Calculated properties

Compound & Space group & expt. & Method & Remark & Result \\
\hline
BaMnS3 & Pnma & - & r2SCAN meta-GGA & - & energy above the convex hull 0.0 meV atom⁻¹; cohesive energy (E_coh) 4.31 eV per atom; ρ 4.25 g cm⁻³ \\
RbCaH3 & Pm-3m & - & r2SCAN meta-GGA & - & energy above the convex hull 9 meV atom⁻¹; cohesive energy (E_coh) 2.46 eV per atom; ρ 2.32 g cm⁻³ \\
RbCuPu2S4 & Cmcm & - & r2SCAN meta-GGA & - & energy above the convex hull 0.0 meV atom⁻¹; cohesive energy (E_coh) 4.63 eV per atom; ρ 6.46 g cm⁻³; DFT+SOC formation energy -1.733 eV per atom \\
K4Pb3O8 & R-3m & - & r2SCAN meta-GGA & - & energy above the convex hull 77 meV atom⁻¹; cohesive energy (E_coh) 3.57 eV per atom; ρ 5.64 g cm⁻³; DFT+SOC formation energy -1.213 eV per atom \\
SnV3O8 & P1 & - & r2SCAN+U & - & energy above the convex hull 32 meV atom⁻¹; ρ 5.36 g cm⁻³; DFT+SOC formation energy -2.303 eV per atom \\
C13H13NO2 & P-1 & - & r2SCAN+rVV10 & - & energy above the convex hull 157 meV atom⁻¹; cohesive energy (E_coh) 5.05 eV per atom; ρ 1.44 g cm⁻³ \\
stibnite (Sb2S3) & - & cohesive energy 3.12 eV per atom (heats of formation), density 4.6 g/cm³ (orthorhombic), formation enthalpy -36 kcal/mol (298 K) & r2SCAN+rVV10 & - & energy above the convex hull 0.0 meV atom⁻¹; cohesive energy (E_coh) 3.28 eV per atom; ρ 4.57 g cm⁻³; DFT+SOC formation energy -0.309 eV per atom \\
NaNdFeWO6 & P21 & - & r2SCAN+U & 4f levels left out & energy above the convex hull 0.0 meV atom⁻¹; ρ 6.89 g cm⁻³; net magnetisation without the 4f contribution 0.00 μB per formula unit \\
NpZn3As3 & R-3 & - & r2SCAN meta-GGA & - & energy above the convex hull 0.0 meV atom⁻¹; cohesive energy (E_coh) 3.09 eV per atom; ρ 7.13 g cm⁻³; DFT+SOC formation energy -0.573 eV per atom \\
MgV2O5 & Cmcm & - & r2SCAN+U & - & energy above the convex hull 20 meV atom⁻¹; ρ 3.39 g cm⁻³ \\
CdCoCl4 & C2/m & - & r2SCAN+U+rVV10 & - & energy above the convex hull 16 meV atom⁻¹; ρ 3.80 g cm⁻³ \\
NiAl2O4 & Cm & NiAl2O4 (spinel, Fd-3m): density 4.52 g/cm³ (X-ray density) & r2SCAN+U & - & energy above the convex hull 33 meV atom⁻¹; ρ 4.49 g cm⁻³ \\
Y2GeTaN5 & Cmc21 & - & r2SCAN meta-GGA & - & energy above the convex hull 0.0 meV atom⁻¹; cohesive energy (E_coh) 6.21 eV per atom; ρ 7.66 g cm⁻³; DFT+SOC formation energy -1.314 eV per atom \\
C6H4N2O7U & C2 & - & r2SCAN+rVV10 & - & energy above the convex hull 192 meV atom⁻¹; cohesive energy (E_coh) 5.59 eV per atom; ρ 3.00 g cm⁻³; DFT+SOC formation energy -1.038 eV per atom \\
NaSbBr2F4 & P42/m & - & r2SCAN meta-GGA & - & energy above the convex hull 25 meV atom⁻¹; cohesive energy (E_coh) 3.29 eV per atom; ρ 3.66 g cm⁻³; DFT+SOC formation energy -2.062 eV per atom \\
Mn(SCN)2 & C2/m & - & r2SCAN+rVV10 & - & energy above the convex hull 268 meV atom⁻¹; cohesive energy (E_coh) 5.03 eV per atom; ρ 2.33 g cm⁻³ \\